DFT results

## Sr2ZnSbAs (Cmc2_1, No. 36)
r²SCAN+rVV10 results
elastic constant (C11): 91.1 GPa
elastic constant (C12): 29.7 GPa
elastic constant (C13): 30.5 GPa
elastic constant (C22): 70.3 GPa
elastic constant (C23): 25.4 GPa
elastic constant (C33): 68.3 GPa

## BaInGa3 (I4mm)
r2SCAN results
elastic constant (C11): 69.1 GPa
elastic constant (C12): 38.6 GPa
elastic constant (C13): 35.3 GPa
elastic constant (C33): 82.5 GPa
elastic constant (C44): 33.9 GPa
elastic constant (C66): 31.7 GPa

## La3Ag2In2 (C2/m, No. 12)
r2SCAN results
elastic constant (C11): 79.7 GPa
elastic constant (C12): 40.8 GPa
elastic constant (C13): 34.8 GPa
elastic constant (C22): 80.9 GPa
elastic constant (C23): 46.1 GPa
elastic constant (C33): 77.9 GPa

## CdBeO2 (Pna21)
r2SCAN results
elastic constant (C44): 71.4 GPa
elastic constant (C55): 48.2 GPa
elastic constant (C66): 74.7 GPa

## ordered Hf0.875Ti0.125O2 (P-1, No. 2)
r2SCAN results
elastic constant (C24): 24.4 GPa
elastic constant (C25): -0.1 GPa
elastic constant (C26): 35.4 GPa
elastic constant (C34): 7.5 GPa
elastic constant (C35): 3.3 GPa
elastic constant (C36): 32.6 GPa

## KCu2VS4 (Ama2)
r2SCAN results
elastic constant (C11): 42.0 GPa
elastic constant (C12): 15.0 GPa
elastic constant (C13): 11.1 GPa
elastic constant (C22): 35.8 GPa
elastic constant (C23): 14.6 GPa
elastic constant (C33): 91.6 GPa

## Gd5Y11O24 (P1, No. 1)
r2SCAN results
elastic constant (C24): 0.1 GPa
elastic constant (C25): 0.3 GPa
elastic constant (C26): -9.3 GPa
elastic constant (C34): -0.2 GPa
elastic constant (C35): 0.3 GPa
elastic constant (C36): 9.1 GPa

## SrIr5Zn7 (Imm2, No. 44)
r2SCAN results
elastic constant (C44): 34.4 GPa
elastic constant (C55): 59.4 GPa
elastic constant (C66): 52.7 GPa

## CoFeF4 (P2_1/c, No. 14)
r²SCAN+U results
elastic constant (C44): 52.5 GPa
elastic constant (C55): 33.1 GPa
elastic constant (C66): 71.2 GPa
elastic constant (C15): 16.8 GPa
elastic constant (C25): -6.4 GPa
elastic constant (C35): 14.4 GPa

## La5As4Se (Immm, No. 71)
r²SCAN+rVV10 results
elastic constant (C44): 30.4 GPa
elastic constant (C55): 73.5 GPa
elastic constant (C66): 30.8 GPa

## Ca3Cu4Si4 (Immm, No. 71)
r2SCAN results
elastic constant (C11): 168 GPa
elastic constant (C12): 35.8 GPa
elastic constant (C13): 65.2 GPa
elastic constant (C22): 120 GPa
elastic constant (C23): 55.3 GPa
elastic constant (C33): 156 GPa

## Zr4Ni3Pt (Pmm2, No. 25)
r2SCAN results
elastic constant (C44): 87.1 GPa
elastic constant (C55): 12.1 GPa
elastic constant (C66): 77.5 GPa

## double perovskite Ca2LaRuO6
r2SCAN results
elastic constant (C46): 4.4 GPa

## ZnMoO4 (P21/c)
r2SCAN results
elastic constant (C11): 88.9 GPa
elastic constant (C12): 28.5 GPa
elastic constant (C13): 50.2 GPa
elastic constant (C22): 89.4 GPa
elastic constant (C23): 42.4 GPa
elastic constant (C33): 80.0 GPa

## N2O4 (P21/c)
r²SCAN+rVV10 results
elastic constant (C44): 14.1 GPa
elastic constant (C55): 7.1 GPa
elastic constant (C66): 4.4 GPa
elastic constant (C15): 0.6 GPa
elastic constant (C25): -2.1 GPa
elastic constant (C35): 0.0 GPa

## C16H16O3 (P-1, No. 2)
r²SCAN+rVV10 results
elastic constant (C44): 10.0 GPa
elastic constant (C55): 2.9 GPa
elastic constant (C66): 5.2 GPa
elastic constant (C14): -1.1 GPa
elastic constant (C15): 1.2 GPa
elastic constant (C16): -0.7 GPa

## C20H31N8O11V3Zn2 (P1, No. 1)
r²SCAN+rVV10 results
elastic constant (C24): 3.9 GPa
elastic constant (C25): 4.6 GPa
elastic constant (C26): 2.7 GPa
elastic constant (C34): -1.7 GPa
elastic constant (C35): 3.0 GPa
elastic constant (C36): -0.7 GPa

## Sn6Te5S (C2/m, No. 12)
r²SCAN+rVV10 results
elastic constant (C46): 22.7 GPa

## Ti6GeN (R-3m, No. 166)
r2SCAN results
elastic constant (C11): 256 GPa
elastic constant (C12): 107 GPa
elastic constant (C13): 91.3 GPa
elastic constant (C33): 242 GPa
elastic constant (C44): 67.8 GPa
elastic constant (C14): 20.1 GPa

## K(H3PO4)(H2PO4) (P21/c)
r2SCAN results
elastic constant (C44): 8.2 GPa
elastic constant (C55): 9.1 GPa
elastic constant (C66): 10.1 GPa
elastic constant (C15): 2.4 GPa
elastic constant (C25): 1.3 GPa
elastic constant (C35): -5.9 GPa

## Sr2ScAlSe5 (Cmc2_1, No. 36)
r²SCAN+rVV10 and r²SCAN results
elastic constant (C44): 22.7 GPa
elastic constant (C55): 38.7 GPa
elastic constant (C66): 30.8 GPa

## GeTeSe (Immm, No. 71)
r²SCAN+rVV10 results
elastic constant (C44): 14.8 GPa
elastic constant (C55): 0.7 GPa
elastic constant (C66): -0.4 GPa

## Sc2ZrCu3Al3 (Amm2)
r2SCAN results
elastic constant (C44): 69.9 GPa
elastic constant (C55): 95.2 GPa
elastic constant (C66): 93.5 GPa

## orthorhombic Ca2Ge
r2SCAN results
elastic constant (C44): 21.2 GPa
elastic constant (C55): 21.5 GPa
elastic constant (C66): 34.8 GPa

## Y3In5S12 (P2_1/m, No. 11)
r2SCAN results
elastic constant (C44): 12.9 GPa
elastic constant (C55): 30.4 GPa
elastic constant (C66): 30.6 GPa
elastic constant (C15): -9.0 GPa
elastic constant (C25): -6.0 GPa
elastic constant (C35): -10.1 GPa

## cryolite-type Na3VF6
r²SCAN+U results
elastic constant (C44): 27.4 GPa
elastic constant (C55): 20.8 GPa
elastic constant (C66): 28.4 GPa
elastic constant (C15): -1.7 GPa
elastic constant (C25): -3.5 GPa
elastic constant (C35): 8.3 GPa

## TiVB2 (Amm2)
r2SCAN results
elastic constant (C44): 213 GPa
elastic constant (C55): 211 GPa
elastic constant (C66): 267 GPa

## V2O3 (C2/c, No. 15)
r²SCAN+U results
elastic constant (C11): 390 GPa
elastic constant (C12): 134 GPa
elastic constant (C13): 171 GPa
elastic constant (C22): 317 GPa
elastic constant (C23): 153 GPa
elastic constant (C33): 338 GPa

## TiRhPtAu (I-4m2)
r2SCAN results
elastic constant (C11): 261 GPa
elastic constant (C12): 213 GPa
elastic constant (C13): 185 GPa
elastic constant (C33): 319 GPa
elastic constant (C44): 115 GPa
elastic constant (C66): 134 GPa

## BaSr5Mg6 (Cmmm, No. 65)
r2SCAN results
elastic constant (C11): 41.6 GPa
elastic constant (C12): 1.4 GPa
elastic constant (C13): 16.5 GPa
elastic constant (C22): 41.1 GPa
elastic constant (C23): 16.6 GPa
elastic constant (C33): 25.8 GPa

## AgC3O5N5 (P21/c)
r2SCAN results
elastic constant (C11): 20.8 GPa
elastic constant (C12): 5.9 GPa
elastic constant (C13): 20.5 GPa
elastic constant (C22): 12.0 GPa
elastic constant (C23): 9.7 GPa
elastic constant (C33): 41.9 GPa

## BaV3O8 (P21/m)
r²SCAN+U results
elastic constant (C11): 145 GPa
elastic constant (C12): 65.1 GPa
elastic constant (C13): 26.5 GPa
elastic constant (C22): 178 GPa
elastic constant (C23): 46.2 GPa
elastic constant (C33): 97.4 GPa